We ran MACE-MPA-0 (machine-learned potential) on Zr5IrGa2 in I4/mmm and found that its unit cell volume is 309.8 Å³ and its number of formula units Z is 2.
When Ge3SiO8 in P2/m is calculated with GGA-PBEsol, the volume of the conventional unit cell is 109.1 Å³ and the number of formula units Z is 1.